Simulation summary

NaTlZnI<sub>4</sub> [P2<sub>1</sub>/m, No. 11]
functional: r2SCAN+rVV10
cell volume V (Z = 2): 515.1 Å³

InGaSb<sub>2</sub> [P3m1, No. 156]
functional: MS-B86bl
cell volume V (4 atoms): 130.1 Å³

SrLa<sub>2</sub>Te<sub>2</sub>F<sub>4</sub> [I4/mmm, No. 139]
functional: r2SCAN meta-GGA
cell volume V (Z = 2): 382.7 Å³
volume per atom: 21.26 Å³

Li5CuO4 [C2/m]
functional: r2SCANh
cell volume V: 185.2 Å³
number of atoms in the cell: 20
volume per atom: 9.260 Å³

CoAlO3 [R3c]
functional: r2SCAN meta-GGA
cell volume V (hexagonal axes, 30 atoms): 254.7 Å³
volume per atom: 8.490 Å³

BaTa3W3N9 [P31m]
functional: r2SCAN meta-GGA
cell volume V: 216.2 Å³
number of atoms in the cell: 16
volume per atom: 13.51 Å³

SrCdGeSe4 [No. 40]
functional: GGA-PBEsol
cell volume V: 764.6 Å³
number of formula units Z: 4

Na<sub>6</sub>Cr<sub>7</sub>O<sub>14</sub> [R-3, No. 148]
functional: PBE+U
cell volume V (hexagonal axes): 897.5 Å³
number of formula units Z: 3